Calculated properties

| compound | space group | system | theory | remark | result |
|---|---|---|---|---|---|
| triclinic CsCuMnBr6 | P1, triclinic | - | r²SCAN+U+rVV10 | - | volume per atom 29.9 Å³ per atom |
| trigonal In4Al2PBi5 | P3m1, trigonal | - | PBEsol | - | min. optical phonon freq. at Γ (imag. as negative) 15.35 cm^-1 |
| ThFe2SiC | Cmcm | - | r²SCAN | - | 11 component of the elastic stiffness tensor in Voigt notation 259 GPa; 12 component of the elastic stiffness tensor in Voigt notation 95.7 GPa; 13 component of the elastic stiffness tensor in Voigt notation 111 GPa; 22 component of the elastic stiffness tensor in Voigt notation 282 GPa; 23 component of the elastic stiffness tensor in Voigt notation 51.2 GPa; 33 component of the elastic stiffness tensor in Voigt notation 250 GPa |
| cubic Lu3FeSb | Pm-3m, cubic | - | HSEsol | - | Debye temperature derived from elastic moduli 181.4 K |
| YMnGe | P4/nmm | - | r²SCAN | - | D_calc 5.98 g/cm³; cohesive energy 4.46 eV atom⁻¹; density of states at the Fermi energy 0.255 per eV per atom |
| tetragonal CaZnBiSb | I4/mmm, tetragonal | in the unit cell of SrZnBiSb | r²SCAN | - | average nearest-neighbor distance 3.071 Å; average of the 12 shortest interatomic distances from the Ca site 3.587 Å |
| La3VO5(OH)3 | P21/m | (001) surface, ending in 2 O over OH3 | r²SCAN+U | - | V magnetic moment (topmost sites, within atomic spheres) 0.71 Bohr magnetons |
| triclinic NaRu2(P2O7)2 | P-1, triclinic | - | r²SCAN | - | volume per atom 12.2 Å³ per atom |
| tetragonal MgHfN2 | I41/amd, tetragonal | - | GW (G0W0 from r²SCAN) | - | calculated Eg (direct) 1.93 eV; quasiparticle weight at the valence band maximum 0.78; QP weight at the CBM 0.82; calculated SOC-corrected band gap 1.86 eV; calculated direct gap Eg,dir with spin-orbit coupling included 1.86 eV |
| H-phase Ti2CS | - | - | r²SCAN+rVV10 | - | net magnetic moment μ 0.00 μB per atom |
| trigonal PdInSb | P3m1, trigonal | - | WC | doubtful: it includes the strain energy of another functional's geometry | formation energy -0.25 eV atom⁻¹ |
| BaMn2Sb2 | I4/mmm | at 300 K | r²SCAN+rVV10 | - | single-grain lattice thermal conductivity κl (a axis, 100 nm grain) 2.3 W m-1 K-1; intragranular κ_lat along the b axis (grain size 100 nm) 2.3 W m-1 K-1; intragrain lattice thermal conductivity along c for a grain size of 100 nm 1.2 W m-1 K-1 |
| Chevrel-phase SnMo6Se8 | - | (10-11) slab, terminated by a half layer of Sn, with Se beneath | r²SCAN | - | outward relaxation of surface Sn atoms relative to the slab center -0.50 Å |
| rhombohedral K2CaMnBr6 | R-3, rhombohedral | - | r²SCAN+U+rVV10 | - | splitting between the top valence band and the next same-spin band 0.00 eV |
| rhombohedral CuGeAsS | R3m, rhombohedral | n-type carriers | HSE06 with spin–orbit coupling | - | (PF/τ)_max (300 K, abs(S) ≥ 100 μV/K) 9.3 ×10¹⁰ W/(m K² s) |
| Ni2PtP | Cmcm | - | r²SCAN | - | mean net atomic charge of Ni from Bader analysis 0.24 e; mean net atomic charge of Pt from Bader analysis -0.33 e; mean net atomic charge of P from Bader analysis -0.15 e |
| orthorhombic Ca2ZrO4 | Pbam, orthorhombic | V(O), 4g site at (0.23, 0.04, 0) | r²SCAN with HSE06 band edges | further charges may be stable | full width at half maximum of the emission band at room temperature for hole capture at charge +1 0.66 eV |
| tetragonal NbVAu2 | P4/mmm, tetragonal | +0.75% biaxial strain parallel to (110) | HSE06 | - | min. optical phonon freq. at Γ (imag. as negative) 69.71 cm^-1 |
| enargite-type Cu3PSe4 | - | Zn(Cu), Wyckoff position 2a at (0, 0.15, 0), chemical potentials most favourable to the defect | r²SCAN with HSE06 band edges | - | ΔEf(q = +1) with the Fermi energy at the VBM 0.35 eV |
| monoclinic Y6As3P2Se | C2/m, monoclinic | - | r²SCAN | - | 11 component of the elastic stiffness tensor in Voigt notation 194 GPa; 12 component of the elastic stiffness tensor in Voigt notation 30.2 GPa; 13 component of the elastic stiffness tensor in Voigt notation 33.7 GPa; 22 component of the elastic stiffness tensor in Voigt notation 162 GPa; 23 component of the elastic stiffness tensor in Voigt notation 65.2 GPa; 33 component of the elastic stiffness tensor in Voigt notation 157 GPa |
| CaGe2S4 | Pnma | - | r²SCAN | - | bulk elastic modulus 46 GPa |
| monoclinic TiNbI6 | C2/m, monoclinic | - | r²SCAN+U+rVV10 | - | 300 K effective density of valence-band states NV 6.9e+19 cm^-3; splitting between the top valence band and the next same-spin band 0.02 eV; absolute energy difference between the majority- and minority-spin VBMs 1.08 eV |
| monoclinic YCu2O4 | C2/c, monoclinic | - | r²SCAN+U | - | modulus of rigidity (G) 72 GPa; E-modulus 191 GPa |
| monoclinic Ag2P2O5F2 | C2/c, monoclinic | - | HSE06 | - | calculated Eg 3.94 eV |